First-principles data

r2SCAN run on Be3Nb2Si (Fmmm, No. 69), interstitial He atom (He_i) finished: binding energy of one added He atom = -3.96 eV, volume that one added He atom takes up = 5.8 Å³, change of the cell's net moment with one He atom added = 0.00 μB
r2SCAN run on CN2Ta6 (P-31m, No. 162), interstitial He atom (He_i) finished: binding energy of one added He atom = -4.51 eV, volume that one added He atom takes up = 4.2 Å³, change of the cell's net moment with one He atom added = 0.00 μB